Simulation summary

Calculations on Y₂TaPt₃Si₄ (P4̄m2) with r2SCAN yield a computed band gap with SOC of 0.00 eV.
Calculations on Ag3Cu3P2S8 (P1) with r²SCAN + SOC yield an undoped electrical conductivity over relaxation time along the best-conducting direction at 900 K of 0.00070 ×10¹⁸ per Ω m s, a second-highest principal conductivity over scattering time at 900 K without doping of 0.00049 ×10¹⁸ per Ω m s and an undoped electrical conductivity over relaxation time along the third principal axis at 900 K of 0.00046 ×10¹⁸ per Ω m s.
With HSE06, we obtain for PbUBr₆ (C2/c) a computed minimum direct band gap of 2.78 eV.
Calculations on YPO4·2H2O (C2/c) with r²SCAN+rVV10 yield a F_vib(50 K) of 160 meV per atom, a F_vib(100 K) of 159 meV per atom, a F_vib(200 K) of 153 meV per atom, a F_vib(298 K) of 142 meV per atom, a F_vib(600 K) of 81 meV per atom and a F_vib(1000 K) of -44 meV per atom.
Calculations on La2Ti3VO10 (C222) with r²SCAN+U yield a plasma frequency ω_p of 1.46 eV, a Fermi velocity v_F (rms) of 3.68 ×10⁵ m/s, an interconnect figure of merit ρλ of 86.4 ×10⁻¹⁶ Ω m², a smallest intraband plasma frequency of 0.05 eV, a maximum Drude plasma frequency of 1.81 eV and a resistivity–mean free path product along the best axis of 56.3 ×10⁻¹⁶ Ω m².
Calculations on Ti3NbFe4 (P4/mmm) with r2SCAN yield a spectral position of the reflectivity minimum of 460 nm and a reflectance at the local minimum of the reflection spectrum of 48 %.
Calculations on Co₈Ir (I4/mmm) with PBEsol yield a minority-spin transport electron-phonon coupling constant of 0.90.
With r2SCAN, we obtain for Mo2GaC MAX phase (P63/mmc) (-1.6% uniaxial strain along [0001]) a DOS within ~0.2 eV of E_F of 0.535 states/eV per atom, an E(ε) − E(0) of 1.251 meV per atom and a uniaxial stress (tension positive) of -2.260 GPa.
Calculations on Ba₂CuGe₂Si (Fmmm) with r2SCAN yield a mean atomic volume of 26.2 Å³ per atom.
Calculations on Li₂La₃CmSb₂O₁₂ (P1) with r2SCAN yield a mean atomic volume of 12.8 Å³ per atom.
Calculations on Y₆As₂Te₃S (C2/m) with r²SCAN+rVV10 yield a computed band gap with SOC of 0.00 eV.
With r²SCAN with HSE06 band edges, we obtain for Si_Ga in chalcopyrite copper gallium diselenide (growth conditions giving the lowest defect formation energy) (remark: further charges may be stable) a formation energy at the VBM for charge state +1 of -0.11 eV, a formation energy at the VBM for charge state 0 of 1.23 eV and a formation energy at the VBM for charge state -1 of 2.96 eV.
Calculations on MnRhCuSn (F4̄3m) with r2SCAN yield a DOS at E_F of 0.43 per eV per atom.
With HSE06 + SOC, we obtain for the interface of InAs with In₀.₆₂₅Ga₀.₃₇₅As₀.₅Sb₀.₅ on a (001) GaSb substrate a conduction band lineup (In₀.₆₂₅Ga₀.₃₇₅As₀.₅Sb₀.₅ measured from InAs) of 0.367 eV, a valence band lineup (InAs measured from In₀.₆₂₅Ga₀.₃₇₅As₀.₅Sb₀.₅) of -0.379 eV, a computed energy gap of InAs of 0.263 eV and a computed energy gap of In₀.₆₂₅Ga₀.₃₇₅As₀.₅Sb₀.₅ of 0.251 eV.
Calculations on ZrNb₅Mo₆ (Immm) with r2SCAN yield a NN Nb–Mo separation of 2.76 Å and a NN Zr–Mo separation of 2.82 Å.
Calculations on Cs3BaSr2Br9 (P-3m1) with r²SCAN+rVV10 yield a m* of holes parallel to the (001) plane of 2.3 m_e and a m_h* along c of 3.4 m_e.
Calculations on Lu₅Sn₃O (P6₃/mcm) (spin-orbit: if heavy) with the Boltzmann equation for a metal (r²SCAN, scaled by Ziman's formula, with PBEsol's spin-orbit correction) yield a Ziman resistivity ρ_e-ph at T = 77 K (r²SCAN plus SOC correction, if any) of 19.24 uOhm cm.
With r2SCAN, we obtain for La3Ni2Al7 (R-3m) a real relative permittivity (n² − k²) at 633 nm of 0.58 and an ε″(633 nm) of 27.
Calculations on Ti₄Mn₆AlGe (I4mm) with r2SCAN yield a crystallographic density D_x of 6.05 g/cm3, an atomisation energy per atom of 4.03 eV/atom and a N(E_F) of 0.58 per eV per atom.
With MACE-MPA-0 (machine-learned potential), we obtain for ZnIn₂GeO₆ (R3) an incompressibility of 99 GPa.
With r2SCAN, we obtain for Ca₃Y₄S₈ (C2/m) a G of 46.2 GPa, a Young modulus of 113 GPa, a Poisson's ratio of 0.22, a crystallographic density D_x of 3.49 g/cm3, a bulk modulus under hydrostatic loading of 68.5 GPa and a universal anisotropy factor A_U of 0.52.
Calculations on TaTiCo₃Cu (R3m) with PBEsol yield a mean atomic volume of 12.2 Å³ per atom.
Calculations on La₄Zn₃Si (P4/mmm) with r2SCAN yield a La-5d N(E_F) per eV per La atom of 1.23, a La-4f N(E_F) per eV per La atom of 0.15, a Zn-3d N(E_F) per eV per Zn atom of 0.016 and a Si-3p N(E_F) per eV per Si atom of 0.53.
Calculations on ThReB₄ (Cmmm) with HSE06 + SOC yield an intrinsic Seebeck coefficient at room temperature with DOS scattering of -9 uV/K, an intrinsic Seebeck coefficient at 600 K with DOS scattering of -15 uV/K and an intrinsic Seebeck coefficient at 900 K with DOS scattering of -20 uV/K.